DFT results

CuAl3 (space group No. 166) by MACE-MPA-0 (machine-learned potential) → unit cell volume (hexagonal axes) 362.7 Å³, number of atoms in the cell 24
Nd2Ru3Pd (space group No. 166) by DFT-r2SCAN → volume of the conventional unit cell (hexagonal axes) 336.8 Å³, number of atoms in the cell 18
Ba2Be4Al2O9 (space group No. 143) by DFT-r2SCAN → volume of the unit cell (17 atoms) 186.5 Å³, volume per atom 10.97 Å³
RbCsMgBrCl3 (space group No. 107) by SCAN+rVV10 → cell volume V (Z = 2) 425.5 Å³
AgI (space group No. 154) by r2SCAN+D4 → unit cell volume (Z = 3) 184.4 Å³
Cu3Sn (space group No. 59) by rSCAN → volume of the conventional unit cell 112.3 Å³, number of formula units Z 2
ilmenite AgSbO3 by CHGNet 0.3.0 (machine-learned potential) → volume of the unit cell (hexagonal axes, Z = 6) 430.9 Å³, volume per atom 14.36 Å³
SnZnHg2S4 (space group No. 111) by DFT-HSE06 → cell volume 208.4 Å³, number of atoms in the cell 8, volume per atom 26.05 Å³
SnSi2Ge3 (space group No. 20) by GFN1-xTB (tight binding) → unit cell volume 585.9 Å³, number of formula units Z 4
ordered scheelite-type Bi3FeMo2O12 by r2SCAN+U → unit cell volume (72 atoms) 995.8 Å³
L12 Fe3Pd (space group No. 221) by DFT-r2SCAN → cell volume V (Z = 1) 52.05 Å³
Ti3W3Ru7 (space group No. 160) by PET-OMat-S (machine-learned potential) → cell volume V (hexagonal axes, Z = 3) 594.1 Å³
SnSi2 (space group No. 53) by DFT-PBEsol → conventional cell volume (12 atoms) 286.8 Å³
SnGe7 (space group No. 156) by PET-OMAD-S (machine-learned potential) → volume of the unit cell 193.8 Å³, number of formula units Z 1
Ho6OsO12 (space group No. 148) by r2SCAN+rVV10 → volume of the unit cell (hexagonal axes) 748.4 Å³, number of atoms in the cell 57
Fe7Pt24 (space group No. 221) by DFT-r2SCAN → unit cell volume (Z = 1) 464.1 Å³